Compound  Space group  System  Theory  Remark  Result
CrPt2  Immm  -  SG4  not the ground state; doubtful  compression modulus 299 GPa
AlGaN2  P3m1  -2.4% uniaxial strain along [11-20]  HSE  -  calculated energy band gap 3.73 eV
SrBaSTe  R3m  -  r2SCAN+rVV10  -  ΔH_f -2.26 eV per atom
Pd6AuH3  P1  -  r²SCAN  -  imaginary part of the dielectric constant due to interband transitions at 3 eV 8.9; imaginary part of the dielectric constant due to interband transitions at 5 eV 4.2
Ir4PdNi  Amm2  -  GGA-PBEsol  -  mean atomic volume 13.7 Å3/atom
IrRh3Sr2Sb4  P-4m2  -  r²SCAN  -  calculated energy band gap 0.00 eV
AgCu2La3  P4/mmm  -  r²SCAN  -  position of the reflectivity dip 560 nm; R at the reflectance dip 47 %
GaN  -  Mo-for-Ga substitution  HSE  further charges may be stable  emission FWHM at 300 K for electron capture in charge state +2 0.57 eV
Au4SrGe2  C2/m  -  r²SCAN  -  C46 0.3 GPa
Zr2Hf3N4  C2/m  -  r²SCAN  -  mean atomic volume 13.1 Å3/atom
Zn5Rh6Ta  Cmmm  -  r²SCAN  -  average Bader volume per Ta atom 12.0 Å3; average Bader volume per Rh atom 16.5 Å3; average Bader volume per Zn atom 10.7 Å3
Ti3Co2Au  P4/mmm  -  r2SCAN+SOC  -  Co orbital moment for magnetization along the c axis 0.042 μB; Au orbital moment for magnetization along the c axis 0.007 μB; m_L(Co) with spins along the a direction 0.041 μB
InScBa2Te5  Cmc2_1  -  r2SCAN+rVV10  -  average Bader volume per Ba atom 28.5 Å3; average Bader volume per Sc atom 12.5 Å3; average Bader volume per In atom 23.1 Å3; average Bader volume per Te atom 44.8 Å3
Mo4Lu2O15  P2_1/c  -  r²SCAN  -  Fröhlich coupling constant α for electrons 4.75; e⁻ polaron binding energy 274 meV; ⟨ħω_LO⟩ 54 meV
Mo3ScZnO8  Cc  -  r2SCAN+U shifted to the HSE06 gap  -  long-wavelength refractive index 2.30; electronic dielectric constant 5.31; real part of the complex refractive index at 589 nm 2.29; long-wavelength Δn 0.260; birefringence value (Δn) at λ = 589 nm 0.190; direct absorption edge (α = 1 μm⁻¹) 1.66 eV
Sc3RhIr2Ge3  Amm2  -  r²SCAN  -  ΔH_f -1.06 eV per atom
Ga2RhRu  P4/mmm  -  GGA-PBEsol  -  ΔH_f -0.55 eV per atom
amorphous 48.8SnO2·22In2O3·29.3SiO2  -  -  r2SCAN+rVV10  a learned potential made the glass; this method failed its lab check; its conductivities tend to be low  Allen-Feldman thermal conductivity at 300 K 0.676 W/m-K; coefficient of thermal diffusivity at 300 K 0.290 mm²/s
CsNaPH  P3m1  -  WC  -  minimum optical phonon frequency ω_min at the Γ point (imaginary modes negative) 85.42 cm-1
InZn2AgS4  I-42m  at 300 K  r²SCAN  -  third-order force as a percentage of the second-order force for classical thermal displacements 22; percentage contribution of four-phonon processes to the scattering of heat-carrying phonons 29; coherences' conductivity κ_C as a percentage of total lattice thermal conductivity 3
AgPd4Mn  C2/m  -  r²SCAN  -  largest sphere-integrated spin magnetic moment 4.25 μB
KBrCl2  R-3m  -  PBE0  -  calculated E_g^dir 4.688 eV
Ir7Rh3  C2/m  -  r²SCAN  -  L* value 90; CIELAB a* (+ red, − green) -1; CIE 1976 b* coordinate 0.00; metric chroma C*_ab 1
TlAs2O6  P-31m  -  r²SCAN  -  largest phonon frequency in the Brillouin zone 757 cm-1; highest LO phonon frequency at Γ 747 cm-1; average phonon frequency 411 cm-1; θ_D (from mean phonon frequency) 789 K; largest phonon band gap 14 cm-1; vibrational energy at 0 K 76.5 meV per atom
ReThCsN4  P2_1/m  -  r²SCAN  -  r2SCAN band gap without spin-orbit coupling 2.69 eV
V4N  Pm-3m  +1% biaxial strain in the (110) plane  r2SCAN+rVV10  -  mean atomic volume 11.8 Å3/atom
Ni4Pt2CoFe  C222  -  HSE  -  density of states N(E) averaged over approximately E_F ± 0.4 eV 0.311 states/eV per atom; spin polarisation of the electronic states near the Fermi level -38.52 %; maximum atom-resolved spin moment 3.588 μB; mixing enthalpy with respect to I-4m2 CoPtNi2 and I-4m2 FePtNi2 -5.284 meV per atom
YC2O6  I-42d  -  r²SCAN  has imaginary modes  largest imaginary phonon frequency -93 cm-1
FeHfGe  P-62m  -  r²SCAN  -  theoretical density 10.93 g/cm^3; energy above the lowest-energy combination of other phases 20 meV per atom; cohesive energy E_c 5.54 eV per atom; electronic density of states at the Fermi level N(E_F) 0.43 per eV per atom
In2Ti8Sb  C2/m  -  r²SCAN  -  V_zz(In) -8.73 ×10²¹ V/m²; indium electric field gradient (EFG) asymmetry parameter 0.34; In quadrupolar coupling constant C_Q (absolute value) 163 MHz; highest nuclear quadrupole resonance frequency of indium 26.9 MHz; V_zz(Sb) 4.40 ×10²¹ V/m²; antimony electric field gradient (EFG) asymmetry parameter 0.73
Cu4Pd3Hf2  C2/m  -  r²SCAN  -  L* value 75; CIELAB a* (+ red, − green) 0.00; CIE 1976 b* coordinate -2; metric chroma C*_ab 2
Pt5Pd4Co  P4/mmm  -  r2SCAN+SOC  -  magnetocrystalline anisotropy energy per unit volume 3.76 MJ/m³; magnetic anisotropy energy (MAE) 3.5 meV per magnetic atom; μ₀H_K 24 T; dimensionless magnetic hardness (κ) 5.51; theoretical limit of the magnetic energy product (BH)_max 31 kJ/m³; spin magnetization 0.39 T